Calculated properties

Ir$_3$Fe in I4/mmm was studied in DFT (r2SCAN), where its small-sphere absorption in water over the 400–700 nm range equals 7.1 μm²/μm³ and its small-sphere absorption in water over the 700–1350 nm range equals 2.5 μm²/μm³.